Within r2SCAN+rVV10, Ag2PbNpBr8 (P-1) is found to have a m_e* of 20.00 m_0.
Zn5Ga (P4/mmm) was studied in r2SCAN, where its bare Drude plasma energy equals 10.37 eV, its minimum principal-axis bare plasma energy ħω_p,min equals 9.35 eV, its ħω of the lowest plasmon equals 12.67 eV, its plasmonic quality factor −ε_1/ε_2 at 633 nm equals 2.1, its α_s (opaque sample) equals 10 % and its visible light transmission (VLT) through a 10 nm film equals 15 %.
Within r2SCAN+rVV10, Na2ZrSnSe4 (P2/m) is found to have a DOS at the Fermi level of 0.082 per eV per atom.
C8H9NOS (P-1) (at 4.5 GPa) was studied in G0W0+BSE, where its E_B of the lowest-lying direct exciton equals 1.440 eV and its refractive index at 589 nm including excitonic effects equals 1.965.
post-perovskite CaRhO3 was studied in r2SCAN, where its mean local plus induced spin moment per Rh atom equals 1 Bohr magnetons.
Within r2SCAN with spin–orbit coupling, negative charge carriers (e⁻) in BaSrCu2S2F2 (P4mm) is found to have a highest power factor normalised by the relaxation time at room temperature of 7.0 ×10¹⁰ W/(m K² s), a highest power factor normalised by the relaxation time at 600 K of 17 ×10¹⁰ W/(m K² s) and a highest power factor normalised by the relaxation time at 900 K of 27 ×10¹⁰ W/(m K² s).
Within r2SCAN+U shifted to the HSE06 gap, strontium molybdenum trioxide (SrMoO3) (Ibam) is found to have a refractive index n_a at 589 nm of 2.66, an index of refraction for b-polarized light (589 nm) of 2.58 and a n_c(589 nm) of 1.49.
CuCoMnO4 (C2221) was studied in r2SCAN+U, where its mean atoms-in-molecules (AIM) basin volume for Cu equals 8.8 Å3, its mean atoms-in-molecules (AIM) basin volume for Co equals 11.0 Å3, its mean atoms-in-molecules (AIM) basin volume for Mn equals 6.7 Å3 and its mean atoms-in-molecules (AIM) basin volume for O equals 11.4 Å3.